1. Mn₃Rb₄Cl₁₂ (Im3̄m, No. 229): r2SCAN+U cell volume (38 atoms) 1017 Å³
2. Ga₂PdLi₂ (I4₁/amd, No. 141): PBE cell volume (20 atoms) 337.2 Å³, volume per atom 16.86 Å³
3. WSiC₂ (P3m1, No. 156): r2SCAN cell volume (4 atoms) 46.53 Å³
4. MnFeCo (I4mm): MACE-MPA-0 (machine-learned potential) cell volume (6 atoms) 67.14 Å³